BaCaLa₂Ni (space group P4/mmm, tetragonal) by r2SCAN → barium 5d density of states at the Fermi energy per eV per barium atom 0.94, calcium 3d density of states at the Fermi energy per eV per calcium atom 0.32, lanthanum 5d density of states at the Fermi energy per eV per lanthanum atom 0.94, lanthanum 4f density of states at the Fermi energy per eV per lanthanum atom 0.077, nickel 3d density of states at the Fermi energy per eV per nickel atom 0.21
BiMnRuO6 (space group P42nm) by r2SCAN+U → bismuth 6s density of states at the Fermi energy per eV per bismuth atom 0.065, bismuth 6p density of states at the Fermi energy per eV per bismuth atom 0.005, manganese 3d density of states at the Fermi energy per eV per manganese atom 0.10, ruthenium 4d density of states at the Fermi energy per eV per ruthenium atom 0.085, oxygen 2p density of states at the Fermi energy per eV per oxygen atom 0.047
HfTiRh2 (space group Cmcm) by r2SCAN → hafnium 5d density of states at the Fermi energy per eV per hafnium atom 0.64, titanium 3d density of states at the Fermi energy per eV per titanium atom 1.19, rhodium 4d density of states at the Fermi energy per eV per rhodium atom 0.41
CaZrBi (space group P4/nmm, tetragonal) by r2SCAN+rVV10 → calcium 3d density of states at the Fermi energy per eV per calcium atom 0.057, zirconium 4d density of states at the Fermi energy per eV per zirconium atom 0.67, bismuth 6s density of states at the Fermi energy per eV per bismuth atom 0.002, bismuth 6p density of states at the Fermi energy per eV per bismuth atom 0.026